## YPt2Ni in P4/mmm
MS2 results
conventional cell volume: 63.77 Å³
number of formula units Z: 1

## BaMoO3F2 in P-1
HSE06 results
conventional cell volume: 229.2 Å³
number of formula units Z: 2

## Ag3PSe4 in P-43m
GGA-PBEsol results
conventional cell volume (Z = 1): 194.7 Å³

## Li4IrTcO6 in C2
r²SCAN results
conventional cell volume (24 atoms): 213.8 Å³

## Co2NiCu in Cm
GGA-PBEsol results
conventional cell volume (Z = 2): 85.12 Å³
volume per atom: 10.64 Å³

## MoP in P4/nmm
GGA-PBEsol results
conventional cell volume (Z = 2): 54.19 Å³

## BeHg3STe3 in Pmm2
r²SCAN results
conventional cell volume (Z = 1): 233.4 Å³
volume per atom: 29.18 Å³

## Y2Th4SnSe12 in C2/m
r²SCAN+rVV10 results
conventional cell volume: 1214 Å³
number of formula units Z: 2
volume per atom: 31.96 Å³

## SrPd2GaP in I4mm
GGA-PBEsol results
conventional cell volume: 183.4 Å³
number of formula units Z: 2

## RhSb2 in P21/c
r²SCAN+rVV10 results
conventional cell volume: 263.5 Å³
number of atoms in the cell: 12

## Li5AgO4 in C2/m
PBEsol+D3 results
conventional cell volume (20 atoms): 201.7 Å³

## ordered NaCaAs0.75P0.25 in P-43m
optB86b-vdW results
conventional cell volume: 322.6 Å³
number of atoms in the cell: 12